rhombohedral RbPO₂NH (space group R3̄) was studied in r²SCAN, where its bulk modulus K equals 33 GPa.

Within r²SCAN+rVV10, Mg3Nb6O11 (space group P-3m1) is found to have a bulk modulus K of 201 GPa.

tetragonal WVPd₄ (space group P4/mmm) was studied in GGA-PBEsol, where its bulk modulus K equals 226 GPa.

tetragonal Ru₅Al₄Si (space group P4/mmm) was studied in r²SCAN, where its bulk modulus K equals 233 GPa.

tetragonal Y₂Ru (space group I4/mmm) was studied in r²SCAN+rVV10, where its bulk modulus K equals 65 GPa.

Within r²SCAN+U, orthorhombic YWO₄ (space group Cmmm) is found to have a bulk modulus K of 195 GPa.

ZrTa3Ni2 (space group Fmm2) was studied in r²SCAN, where its bulk modulus K equals 201 GPa.

Within r²SCAN, tetragonal Y₅Cd₄Al (space group P4/mmm) is found to have a bulk modulus K of 62 GPa.

Within r²SCAN, Sr2MgZn4Ge3 (space group P-4m2) is found to have a bulk modulus K of 60 GPa.

Within r²SCAN, orthorhombic Ta₅Mo₃N₈ (space group Amm2) is found to have a bulk modulus K of 359 GPa.

Within r²SCAN, orthorhombic ScHf₂Sb (space group Cmcm) is found to have a bulk modulus K of 94 GPa.

Within r²SCAN, tetragonal Sr₂Cu₃Ga₅ (space group P4̄m2) is found to have a bulk modulus K of 67 GPa.